[r2SCAN meta-GGA] NiCu₂Zn₂ [Cmmm, No. 65]: nearest neighbours (Cu–Cu) = 2.46 Å, nearest neighbours (Ni–Zn) = 2.50 Å
[r2SCAN meta-GGA] YNbPt2Sn2 [Pmn21]: nearest neighbours (Nb–Pt) = 2.56 Å, nearest neighbours (Pt–Sn) = 2.67 Å, nearest neighbours (Y–Pt) = 2.83 Å
[r2SCAN meta-GGA] Mg4Rh2CuAu [R-3m]: nearest neighbours (Mg–Rh) = 2.66 Å, nearest neighbours (Mg–Cu) = 2.67 Å, nearest neighbours (Mg–Au) = 2.73 Å
[r2SCAN+rVV10] MnPtSe₄ [P2/m, No. 10]: nearest neighbours (Mn–Se) = 2.49 Å, nearest neighbours (Pt–Se) = 2.51 Å
[r2SCAN+U] Na₄NiPoO₆ [P1̄, No. 2]: nearest neighbours (Po–O) = 2.02 Å, nearest neighbours (Ni–O) = 2.10 Å, nearest neighbours (Na–O) = 2.26 Å
[r2SCAN+rVV10] C5H11IN2OS [P-1]: nearest neighbours (H–O) = 0.98 Å, nearest neighbours (H–N) = 1.02 Å, nearest neighbours (C–H) = 1.08 Å, nearest neighbours (C–N) = 1.32 Å, nearest neighbours (C–C) = 1.35 Å, nearest neighbours (C–S) = 1.73 Å
[r2SCAN meta-GGA] ZnIn₇ [Fm3̄m, No. 225]: nearest neighbours (In–In) = 3.28 Å, nearest neighbours (Zn–In) = 3.28 Å
[r2SCAN meta-GGA] Zr2Cu2Sn [P4/mbm]: nearest neighbours (Cu–Cu) = 2.40 Å, nearest neighbours (Cu–Sn) = 2.65 Å, nearest neighbours (Zr–Cu) = 2.81 Å
[r2SCAN meta-GGA] NaCr₂Se₄ [P2/m, No. 10]: nearest neighbours (Cr–Se) = 2.51 Å, nearest neighbours (Na–Se) = 2.98 Å
[r2SCAN+rVV10] Ca₂RhIn [Cm, No. 8]: nearest neighbours (Rh–In) = 2.70 Å, nearest neighbours (Ca–Rh) = 2.87 Å
[r2SCAN meta-GGA] Rb₃HoTm₂O₆ [C2/m, No. 12]: nearest neighbours (Tm–O) = 2.27 Å, nearest neighbours (Ho–O) = 2.29 Å, nearest neighbours (Rb–O) = 2.89 Å
[r2SCAN meta-GGA] Sc₃Ir₂Si₄ [Pnma, No. 62]: nearest neighbours (Ir–Si) = 2.35 Å, nearest neighbours (Si–Si) = 2.40 Å, nearest neighbours (Sc–Si) = 2.64 Å
[r2SCAN meta-GGA] Yb3Os2O10 [C2/m]: nearest neighbours (Os–O) = 1.88 Å, nearest neighbours (Yb–O) = 2.26 Å
[r2SCAN+rVV10] Tl₃Bi₃VS₈ [R3̄m, No. 166]: nearest neighbours (V–S) = 2.46 Å, nearest neighbours (Bi–S) = 2.79 Å, nearest neighbours (Tl–S) = 3.09 Å
[r2SCAN+rVV10] Tl₂Ge₃Br₈ [C2/m, No. 12]: nearest neighbours (Ge–Br) = 2.68 Å, nearest neighbours (Tl–Br) = 3.26 Å
[r2SCAN meta-GGA] Y₄Pd₂Cu [R3̄m, No. 166]: nearest neighbours (Y–Pd) = 2.99 Å, nearest neighbours (Y–Cu) = 3.00 Å